First-principles data

Task: estimate the r2SCAN meta-GGA result for S1 Sc1 Se1 (#12).
Answer: conventional cell volume (12 atoms) 272.5 Å³

Q: What does r2SCAN meta-GGA give for Cu1 Ge2 Ni5 (#123)?
A: The volume of the unit cell (8 atoms) is 89.60 Å³ and the volume per atom is 11.20 Å³.